Computed values

| Crystal | Space group | System | Functional | Volume [Å³/atom] |
|---|---|---|---|---|
| CrGaMnTa | No. 216 | - | r2SCAN meta-GGA | 13.7 |
| CdNa$_{2}$S$_{4}$U | No. 10 | - | r2SCAN meta-GGA | 22.4 |
| Ga$_{3}$GeNi$_{12}$ | No. 123 | - | r2SCAN meta-GGA | 11.1 |
| As$_{2}$CNV$_{4}$ | No. 164 | - | N12 | 11.2 |
| Pd$_{2}$Sc$_{3}$Zn | No. 123 | - | r2SCAN meta-GGA | 18.0 |
| InN$_{7}$Sc$_{6}$ | No. 148 | - | optB86b-vdW | 11.5 |
| HoPS | No. 62 | - | r2SCAN meta-GGA | 19.6 |
| Ge$_{2}$LaPdZn | No. 119 | -2% biaxial strain parallel to (110) | DFT (PBEsol) | 18.4 |